First-principles data

1. orthorhombic Ni9Pt2Mn (space group Cmmm, no. 65): PBE (remark: another spin order may be lower) total magnetic moment 9.87 μB/formula unit
2. orthorhombic FLiBe (Li2BeF4) (space group Pbam, no. 55): r2SCAN magnetic moment per formula unit 0.00 μB
3. orthorhombic Zn5Ti3 (space group Pmmm, no. 47): PBEsol total spin moment 0.40 μB per formula unit
4. Ti2Hf2O7 (space group C2/m): r2SCAN (remark: another spin order may be lower) magnetic moment 2.00 μB/formula unit
5. tetragonal copper(I) iodide: optB86b-vdW net magnetic moment 0.00 μB per formula unit
6. triclinic Cd8Mg3SrTe12 (space group P1, no. 1): HSEsol M_tot per f.u. 0.00 μB
7. Cu3Au-type Pt3Sc: r²SCAN+rVV10 total spin moment 0.00 μB/formula unit
8. tetragonal Pt6FeMn (space group P4/mmm, no. 123): PBEsol net moment per formula unit 8.80 μB
9. monoclinic Ir7Co3 (space group C2/m, no. 12): r2SCAN magnetic moment 0.00 μB/formula unit
10. orthorhombic VTi2O4 (space group Fdd2, no. 43): PBEsol total spin moment 0.98 μB/formula unit
11. tetragonal Mg7Ag16SbO32 (space group I-4, no. 82): r2SCAN net moment per formula unit 0.00 μB
12. rhombohedral Ti4C3Bi (space group R-3m, no. 166): r2SCAN (remark: the magnetic order is undecided) total spin moment 0.82 μB/formula unit
13. monoclinic Mn8Ca3SrO16 (space group Pm, no. 6): HSEsol magnetic moment 0.00 μB per formula unit
14. orthorhombic Ga2FeLa (space group Cmmm, no. 65): r2SCAN magnetic moment 0.00 μB per formula unit
15. orthorhombic Cr2LaP2 (space group Pmmn, no. 59): PBE total magnetic moment 0.00 μB per formula unit
16. orthorhombic aluminum arsenide (AlAs) (space group Pbam, no. 55): r²SCAN+rVV10 magnetic moment per formula unit 0.00 μB
17. tetragonal ScLaSi (space group P4/nmm, no. 129): r2SCAN magnetic moment per formula unit 1.65 μB
18. trigonal Re8USc3 (space group P3m1, no. 156): LDA magnetic moment 0.40 μB per formula unit
19. orthorhombic AlKTe2 (space group Pna21, no. 33): HSEsol total spin moment per formula unit 0.00 μB
20. cubic lithium sulfide: r²SCAN+rVV10 magnetic moment 0.00 μB per formula unit
21. tetragonal Sn5HgIr4TaSc4Li5 (space group I-4, no. 82): r2SCAN magnetic moment 0.00 μB per formula unit
22. Ta3RuCo2Si3 (space group Pmma): PBE (remark: another spin order may be lower) magnetic moment 1.18 μB per formula unit
23. cubic antiperovskite Mg3SbN: r2SCAN net magnetic moment 0.00 μB per formula unit
24. monoclinic TaBiCl8 (space group C2/c, no. 15): rev-vdW-DF2 total magnetic moment 0.00 μB/formula unit
25. tetragonal FeMg2F6 (space group P42/mnm, no. 136): r²SCAN+U (remark: the magnetic order is undecided) total magnetic moment 4.00 μB per formula unit
26. monoclinic MnO5S (space group C2/c, no. 15): r²SCAN+rVV10 net moment 0.00 μB/formula unit
27. monoclinic CoVP (space group P21/m, no. 11): r2SCAN net magnetic moment 0.00 μB/formula unit
28. monoclinic SiOS (space group C2, no. 5): r2SCAN net magnetic moment 0.00 μB per formula unit
29. monoclinic Ti2MnSe4 (space group C2/m, no. 12): r2SCAN total magnetic moment 3.00 μB/formula unit
30. trigonal FeNi3Se4 (space group P-3m1, no. 164): r2SCAN magnetic moment per formula unit 2.02 μB
31. MgMnO2 (space group P4/mmm): LDA (remark: not the ground state) magnetic moment 3.09 μB/formula unit
32. triclinic AuAg5Cl12 (space group P-1, no. 2): r²SCAN+rVV10 total spin moment per formula unit 0.00 μB